BaSrLuAsO6 (F-43m, No. 216) was studied in HSE06 (remark: doubtful: it includes the strain energy of another functional's geometry), where its energy of mixing from Ba2LuAsO6 and Sr2LuAsO6 in the Fm-3m structure equals 5.346 meV/atom.